Simulation summary

* Ti2O (titanium oxide) (space group P42/mnm), gap: HSE06: r²SCAN, with independent particles thickness for OD 3 at 193 nm 79 nm, n (film, λ = 193 nm) 0.59, Im(ñ) of the film at 193 nm 1.48